Calculated properties

[PET-OMat-S (machine-learned potential)] CoNi₂Mn₂ in Cm: unit cell volume (Z = 2) = 107.8 Å³
[r²SCAN] AlMoGe in P3₂12: unit-cell volume (Z = 3) = 134.3 Å³
[r²SCAN] SnGeSi₄ in P1̄: cell volume (Z = 2) = 271.8 Å³
[MACE-MPA-0 (machine-learned potential)] CdZn3S2Se2 in R3m: volume of the unit cell (hexagonal axes) = 562.4 Å³, number of atoms in the cell = 24
[GGA-PBEsol] HfWTi2Si4 in Pm: unit-cell volume (Z = 1) = 119.4 Å³, volume per atom = 14.93 Å³
[LDA] RhO₂ in P4₂/mnm: cell volume = 60.33 Å³, number of atoms in the cell = 6
[r²SCAN] AlLaSrO₄ in I4mm: cell volume V = 177.4 Å³, number of atoms in the cell = 14, volume per atom = 12.67 Å³
[LDA] Mg₂CaAs₂ in P3̄m1: unit cell volume (5 atoms) = 110.6 Å³
[r²SCAN] NiCrSrP₂ in I4̄m2: unit cell volume (10 atoms) = 177.4 Å³
[LDA] Sn₄ZrS₄Se₆ in P3m1: conventional cell volume = 348.0 Å³, number of atoms in the cell = 15
[r²SCAN] Au3B2 in Imma: volume of the conventional unit cell = 287.0 Å³, number of formula units Z = 4
[r²SCAN] VHg₁₀Tl₃K₆S₂₀ in C2: volume of the conventional unit cell = 2242 Å³, number of atoms in the cell = 80, volume per atom = 28.02 Å³
[BEEF-vdW] corundum-type Mg4Ta2O9 in P-3c1: unit cell volume = 336.0 Å³, number of formula units Z = 2
[GGA-PBEsol] Al₄CoFe in P4/mmm: volume of the conventional unit cell (6 atoms) = 75.12 Å³
[rVV10] LiRb₂PF₆ in Fm3̄m: unit cell volume = 571.3 Å³, number of formula units Z = 4, volume per atom = 14.28 Å³
[r²SCAN] Ca₇As₃ in P6₃mc: volume of the conventional unit cell (20 atoms) = 594.6 Å³
[r2SCAN+U] VAlSiBO₆ in P2₁/c: volume of the conventional unit cell = 355.2 Å³, number of atoms in the cell = 40
[r²SCAN] double perovskite Co₂YBaO₅ in Pmma: volume of the unit cell (Z = 2) = 225.2 Å³, volume per atom = 12.51 Å³
[r²SCAN] Fe3Ni in R-3m: unit cell volume (hexagonal axes) = 138.1 Å³, number of atoms in the cell = 12
[GGA-PBEsol] Mg₅CdS₄Te₂ in P3m1: cell volume V = 313.7 Å³, number of formula units Z = 1
[r²SCAN] VTiB in P6̄2m: volume of the conventional unit cell (9 atoms) = 104.3 Å³
[r2SCAN+rVV10] C13H8Cl4N2 in P-1: unit cell volume (54 atoms) = 678.8 Å³
[r²SCAN] PbLi in P4/mmm: conventional cell volume = 44.51 Å³, number of atoms in the cell = 2
[GGA-PBEsol] Al₃CuAg₂ in P3̄m1: volume of the conventional unit cell (Z = 1) = 90.82 Å³, volume per atom = 15.14 Å³